Calculated properties

Crystal & Symmetry & Case & Method & Cleaving energy [J m-2] \\
\hline
hexagonal LaHBr$_{2}$ & P6$_{3}$/mmc, #194 & two-dimensional crystal, 1 layer & MACE-MPA-0+D3(BJ) (machine-learned potential) & 0.17 \\